Computed values

[r2SCAN+rVV10] V6SiAs (F4132): total spin moment = 0.00 μB per formula unit